Simulation summary

At the r2SCAN+rVV10 with HSE06 band edges level, an interstitial H atom (H(i)) in ordered Hf0.75Zr0.25S2 (space group R-3m) shows a (+1/0) level relative to the valence band maximum of 1.68 eV, a donor ionization energy (+1/0) of 0.02 eV, an acceptor ionization energy (0/-1) of 1.68 eV and a (0/-1) level's depth below the conduction band minimum of 0.02 eV. According to DD-RSH-CAM, antisite Cu on the Ba sublattice (CuBa) in BaCu2Se2 (space group Pnma) has an acceptor ionization energy (0/-1) of 0.03 eV, a (0/-1) level's depth below the conduction band minimum of 2.08 eV, a (-1/-3) level relative to the valence band maximum of 2.06 eV and a (-1/-3) level's depth below the conduction band minimum of 0.04 eV. At the HSE06 level, O vacancy in MgCd7O8 (space group P3m1) (site 1b at 1/3 2/3 0.89) (remark: further charges may be stable) shows a (+2/0) level relative to the valence band maximum of 1.10 eV and a (+2/0) level's depth below the conduction band minimum of 0.36 eV. At the r2SCAN with HSE06 band edges level, a Ga monovacancy (VGa) in CuGa2AsSe2 (space group I-4m2) (remark: further charges may be stable) shows a (-1/-2) level relative to the valence band maximum of 0.24 eV, a (-1/-2) level's depth below the conduction band minimum of 0.65 eV, a (-2/-3) level relative to the valence band maximum of 0.59 eV and a (-2/-3) level's depth below the conduction band minimum of 0.30 eV. According to HSE06, Pd on the Si site (PdSi) in melt-quenched amorphous SiO2 (avg. over sites) (remark: this method failed its lab check; a learned potential made the glass; HSE06 spreads holes too much in silica) has a (+1/0) level relative to the valence band maximum of 0.88 eV, a donor ionization energy (+1/0) of 6.62 eV, an acceptor ionization energy (0/-1) of 2.82 eV, a (0/-1) level's depth below the conduction band minimum of 4.67 eV, a (-1/-2) level relative to the valence band maximum of 5.10 eV and a (-1/-2) level's depth below the conduction band minimum of 2.39 eV. At the r2SCAN with HSE06 band edges level, La on the Ca site (LaCa) in CaAl2O(BO3)2 (space group R-3c) shows a (+1/0) level relative to the valence band maximum of 5.69 eV, a donor ionization energy (+1/0) of 0.89 eV, an acceptor ionization energy (0/-1) of 6.13 eV and a (0/-1) level's depth below the conduction band minimum of 0.45 eV. At the r2SCAN with HSE06 band edges level, F on N's site in Si2ON2 (space group Cmc21) shows a (+2/0) level relative to the valence band maximum of 2.68 eV, a (+2/0) level's depth below the conduction band minimum of 3.93 eV, an acceptor ionization energy (0/-1) of 4.43 eV, a (0/-1) level's depth below the conduction band minimum of 2.18 eV, a (-1/-2) level relative to the valence band maximum of 4.75 eV and a (-1/-2) level's depth below the conduction band minimum of 1.86 eV. According to HSE06, Nb on the Si site (NbSi) in BaSi(PO4)2 (space group C2/m) has a (-2/-3) level relative to the valence band maximum of 6.83 eV and a (-2/-3) level's depth below the conduction band minimum of 0.56 eV. According to r2SCAN+rVV10 with HSE06 band edges, S on Bi's site in BiInS3 (space group Pnma) (remark: further charges may be stable) has a (+1/-1) level relative to the valence band maximum of 1.14 eV and a (+1/-1) level's depth below the conduction band minimum of 1.04 eV. According to HSE06, C on the O site (CO) in cuprite (Cu2O) has a (+1/0) level relative to the valence band maximum of 0.10 eV, a donor ionization energy (+1/0) of 1.93 eV, an acceptor ionization energy (0/-1) of 0.89 eV, a (0/-1) level's depth below the conduction band minimum of 1.13 eV, a (-1/-2) level relative to the valence band maximum of 1.78 eV and a (-1/-2) level's depth below the conduction band minimum of 0.25 eV. At the r2SCAN with HSE06 band edges level, interstitial N (N(i)) in baddeleyite-type NbON (remark: further charges may be stable) shows a (+3/+1) level relative to the valence band maximum of 0.80 eV, a (+3/+1) level's depth below the conduction band minimum of 1.96 eV, a (+1/-1) level relative to the valence band maximum of 1.71 eV and a (+1/-1) level's depth below the conduction band minimum of 1.05 eV. According to r²SCAN, a vacancy of Sn next to a vacancy of Sn in alpha-SnO (space group P4/nmm) (remark: the host may rearrange around v_Sn–v_Sn(-2); v_Sn–v_Sn(-4) may not be converged) has a (-2/-4) level relative to the valence band maximum of 0.11 eV. At the r2SCAN with HSE06 band edges level, a Ga monovacancy (VGa) in hexagonal Ga2S3 (Wyckoff position 6a (0.01, 0.33, 0)) (remark: further charges may be stable) shows a (+2/+1) level relative to the valence band maximum of 0.59 eV, a (+2/+1) level's depth below the conduction band minimum of 2.33 eV, a (+1/-1) level relative to the valence band maximum of 0.72 eV, a (+1/-1) level's depth below the conduction band minimum of 2.20 eV, a (-1/-2) level relative to the valence band maximum of 1.78 eV and a (-1/-2) level's depth below the conduction band minimum of 1.15 eV. According to HSE06, a H monovacancy (VH) in C10H16N2O7 (space group P1) (Wyckoff position 1a (0.67, 0.71, 0.48)) has a (+1/-1) level relative to the valence band maximum of 1.48 eV and a (+1/-1) level's depth below the conduction band minimum of 2.66 eV. According to r2SCAN+rVV10 with HSE06 band edges, Mg on La's site in BaLaAuSeS2 (space group Cmcm) has a (+1/0) level relative to the valence band maximum of 0.26 eV, a donor ionization energy (+1/0) of 2.17 eV, an acceptor ionization energy (0/-1) of 0.28 eV and a (0/-1) level's depth below the conduction band minimum of 2.15 eV. According to DD-RSH-CAM, F on Se's site in Ag3PSe4 (space group Pmn21) (site 4b at 0.23 0.64 0.5) has a (+1/0) level relative to the valence band maximum of 1.66 eV and a donor ionization energy (+1/0) of 0.02 eV.